When MgPtZnZr [F-43m, No. 216] is calculated with DFT (r2SCAN), the B0 is 128 GPa.
When Fe13Ir3 [Pm-3m, No. 221] is calculated with DFT (r2SCAN), the B0 is 211 GPa.
We ran DFT (LDA) on Cs2H6Si [Fm-3m, No. 225] and found that its B0 is 24 GPa.
When CdSeTeZn [I2_12_12_1, No. 24] is calculated with r2SCAN+rVV10, the B0 is 53 GPa.
We ran MACE-MPA-0 (machine-learned potential) on TiMnFe2 [P4/mmm] and found that its B0 is 159 GPa.
We ran DFT (r2SCAN) on AlTi2 [Cmcm, No. 63] and found that its B0 is 110 GPa.
When CuGe2RhY [I-4m2, No. 119] is calculated with DFT (r2SCAN), the B0 is 126 GPa.
We ran MACE-MPA-0 (machine-learned potential) on AgCuIn [P2_1/m, No. 11] and found that its B0 is 77 GPa.
When Ni9Ti2Zr [R-3m, No. 166] is calculated with DFT (r2SCAN), the B0 is 204 GPa.
We ran PET-OMAD-S+D3(BJ) (machine-learned potential) on Cu2MgSSiTe3 [Cm, No. 8] and found that its B0 is 63 GPa.
When Ni8Pd [I4/mmm, No. 139] is calculated with DFT (r2SCAN), the B0 is 214 GPa.
We ran PET-OMAD-S (machine-learned potential) on AlIn3N2Sb2 [Cm, No. 8] and found that its B0 is 63 GPa.
When BaSr7 [Fm-3m] is calculated with DFT (r2SCAN), the B0 is 12 GPa.
When Nb2O15Sb4 [P2_1, No. 4] is calculated with DFT (r2SCAN), the B0 is 56 GPa.
When O3-type CrNaO2 is calculated with r2SCAN+U, the B0 is 137 GPa.
We ran DFT (r2SCAN) on InLaZn2 [Cmcm, No. 63] and found that its B0 is 65 GPa.
When Mo3Nb4Ti4 [C2/m, No. 12] is calculated with DFT (r2SCAN), the B0 is 167 GPa.
We ran DFT (r2SCAN) on N21Na6Zr14 [P-3, No. 147] and found that its B0 is 128 GPa.
We ran r2SCAN+rVV10 on HfZnAs2 [I-42d] and found that its B0 is 70 GPa.
When TiMn2 [P63/mmc] is calculated with DFT (r2SCAN), the B0 is 87 GPa.
We ran DFT (r2SCAN) on Y3CoSi2 [Pnma] and found that its B0 is 78 GPa.
When InN2Ti7 [Fm-3m, No. 225] is calculated with SevenNet-0 (machine-learned potential), the B0 is 141 GPa.
We ran DFT (r2SCAN) on Ag5GaSn [C2/c] and found that its B0 is 88 GPa.
When CZnZr2 [R-3m, No. 166] is calculated with DFT (PBEsol), the B0 is 120 GPa.
When Ba2O3Ru [Immm, No. 71] is calculated with DFT (r2SCAN), the B0 is 97 GPa.
We ran DFT (r2SCAN) on IrNb3Pt2 [P4/mmm, No. 123] and found that its B0 is 256 GPa.
When Ti5TaCo4 [P4/mmm] is calculated with DFT (r2SCAN), the B0 is 158 GPa.
We ran r2SCAN+rVV10 on C16H18O2 [Fdd2] and found that its B0 is 11 GPa.
When B2V3 [P4/mbm, No. 127] is calculated with DFT (r2SCAN), the B0 is 270 GPa.
When La4N7NiTi2 [I4mm, No. 107] is calculated with DFT (r2SCAN), the B0 is 136 GPa.
When MoPdRh2 [Pmmn, No. 59] is calculated with DFT (r2SCAN), the B0 is 272 GPa.
We ran PET-OMAD-S (machine-learned potential) on BaMg4Ge3 [P4/mmm] and found that its B0 is 46 GPa.